Computed values

We ran r2SCAN meta-GGA on the 99Ru Mössbauer spectrum of NbNiRhRu (Pmmm) and found that its δ_IS (Ru, rel. to Ru metal) is -0.02 mm/s, its electric quadrupole interaction parameter eQV_zz for ruthenium is -0.39 mm/s, its electric field gradient V_zz at Ru is -5.05 ×10²¹ V/m² and its EFG asymmetry (Ru) is 0.79.
When the 99Ru Mössbauer spectrum of InRuI6 (C2) is calculated with r²SCAN+rVV10, the δ_IS (Ru, rel. to Ru metal) is -0.71 mm/s, the electric quadrupole interaction parameter eQV_zz for ruthenium is -1.26 mm/s, the electric field gradient V_zz at Ru is -16.2 ×10²¹ V/m² and the EFG asymmetry (Ru) is 0.06.
We ran r2SCAN meta-GGA on the 99Ru Mössbauer spectrum of Ac3RuO8 (C2/m) and found that its δ_IS (Ru, rel. to Ru metal) is 0.51 mm/s, its electric quadrupole interaction parameter eQV_zz for ruthenium is 1.12 mm/s, its electric field gradient V_zz at Ru is 14.4 ×10²¹ V/m² and its EFG asymmetry (Ru) is 0.01.
We ran r2SCAN meta-GGA on the 99Ru Mössbauer spectrum of BaLa2O7Ru (P21/c) and found that its δ_IS (Ru, rel. to Ru metal) is 0.29 mm/s and its EFG asymmetry (Ru) is 0.32.
When the 99Ru Mössbauer spectrum of NiRuY6 (Pmc21) is calculated with r2SCAN meta-GGA, the δ_IS (Ru, rel. to Ru metal) is 0.26 mm/s, the electric quadrupole interaction parameter eQV_zz for ruthenium is 0.50 mm/s, the electric field gradient V_zz at Ru is 6.44 ×10²¹ V/m² and the EFG asymmetry (Ru) is 0.61.
We ran r2SCAN meta-GGA on the 99Ru Mössbauer spectrum of FeGeIrRu (F-43m) and found that its δ_IS (Ru, rel. to Ru metal) is -0.61 mm/s and its electric quadrupole interaction parameter eQV_zz for ruthenium is 0.00 mm/s.
We ran r2SCAN meta-GGA on the 99Ru Mössbauer spectrum of Ru2Se2Y7 (Imm2) and found that its δ_IS (Ru, rel. to Ru metal) is 0.18 mm/s, its electric quadrupole interaction parameter eQV_zz for ruthenium is -0.70 mm/s, its electric field gradient V_zz at Ru is -9.04 ×10²¹ V/m² and its EFG asymmetry (Ru) is 0.65.
When the 99Ru Mössbauer spectrum of EuO6RuTe (P-31c) is calculated with r2SCAN meta-GGA, the δ_IS (Ru, rel. to Ru metal) is -0.40 mm/s, the electric quadrupole interaction parameter eQV_zz for ruthenium is -0.99 mm/s, the electric field gradient V_zz at Ru is -12.7 ×10²¹ V/m² and the EFG asymmetry (Ru) is 0.59.
When the 99Ru Mössbauer spectrum of PtRh6Ru2 (C2/m) is calculated with r2SCAN meta-GGA, the δ_IS (Ru, rel. to Ru metal) is -0.13 mm/s, the electric quadrupole interaction parameter eQV_zz for ruthenium is 0.04 mm/s, the electric field gradient V_zz at Ru is 0.49 ×10²¹ V/m² and the EFG asymmetry (Ru) is 0.85.
When the 99Ru Mössbauer spectrum of AlHfNiRu (F-43m) is calculated with r2SCAN meta-GGA, the δ_IS (Ru, rel. to Ru metal) is -0.12 mm/s and the electric quadrupole interaction parameter eQV_zz for ruthenium is 0.00 mm/s.
We ran r2SCAN meta-GGA on the 99Ru Mössbauer spectrum of GaMo6Ru (Pm-3) and found that its δ_IS (Ru, rel. to Ru metal) is 0.15 mm/s and its electric quadrupole interaction parameter eQV_zz for ruthenium is 0.00 mm/s.
We ran r2SCAN meta-GGA on the 99Ru Mössbauer spectrum of Ir2NiRu (P4/mmm) and found that its δ_IS (Ru, rel. to Ru metal) is -0.09 mm/s, its electric quadrupole interaction parameter eQV_zz for ruthenium is -0.09 mm/s, its electric field gradient V_zz at Ru is -1.22 ×10²¹ V/m² and its EFG asymmetry (Ru) is 0.00.
We ran r2SCAN meta-GGA on the 99Ru Mössbauer spectrum of CsO8RuV2 (C2/m) and found that its δ_IS (Ru, rel. to Ru metal) is 0.10 mm/s, its electric quadrupole interaction parameter eQV_zz for ruthenium is 0.09 mm/s, its electric field gradient V_zz at Ru is 1.19 ×10²¹ V/m² and its EFG asymmetry (Ru) is 0.36.
We ran r2SCAN meta-GGA on the 99Ru Mössbauer spectrum of Co2Ga3RuZr3 (P-62m) and found that its δ_IS (Ru, rel. to Ru metal) is -0.34 mm/s, its electric quadrupole interaction parameter eQV_zz for ruthenium is 1.13 mm/s, its electric field gradient V_zz at Ru is 14.6 ×10²¹ V/m² and its EFG asymmetry (Ru) is 0.00.
We ran r2SCAN meta-GGA on the 99Ru Mössbauer spectrum of LaRu (Pnma) and found that its δ_IS (Ru, rel. to Ru metal) is 0.29 mm/s, its electric quadrupole interaction parameter eQV_zz for ruthenium is 0.34 mm/s, its electric field gradient V_zz at Ru is 4.44 ×10²¹ V/m² and its EFG asymmetry (Ru) is 0.19.
When the 99Ru Mössbauer spectrum of MgRuScZr (P4mm) is calculated with r2SCAN meta-GGA, the δ_IS (Ru, rel. to Ru metal) is -0.01 mm/s, the electric quadrupole interaction parameter eQV_zz for ruthenium is 0.07 mm/s, the electric field gradient V_zz at Ru is 0.88 ×10²¹ V/m² and the EFG asymmetry (Ru) is 0.00.